InBaN in #12 by r²SCAN+rVV10 -> electrons per atom (filled shells, N 2p) 3.6, band centre from the Fermi level (filled shells, N 2p) -6.03 eV
In2Cs2As2O7 in #44 by r²SCAN -> electrons per atom (filled shells, As 4s) 1.2, band centre from the valence band top (filled shells, As 4s) -6.75 eV, electrons per atom (filled shells, As 4p) 1.8, band centre from the valence band top (filled shells, As 4p) -3.38 eV, electrons per atom (filled shells, O 2p) 5.0, band centre from the valence band top (filled shells, O 2p) -2.40 eV